Task: estimate the r2SCAN+U result for MnSc2VO6 in P1 (at 600 K).
Answer: phonon thermal conductivity in the a direction inside one 100 nm grain 3.3 W/m-K, lattice contribution to the thermal conductivity along b within one grain of size 100 nm 3.1 W/m-K and phonon thermal conductivity in the c direction inside one 100 nm grain 3.0 W/m-K

Q: What does r2SCAN+U give for NiAu2GaO6 in C2/c (at 300 K)?
A: The phonon thermal conductivity in the a direction inside one 100 nm grain is 7.2 W/m-K, the lattice contribution to the thermal conductivity along b within one grain of size 100 nm is 8.7 W/m-K and the phonon thermal conductivity in the c direction inside one 100 nm grain is 4.4 W/m-K.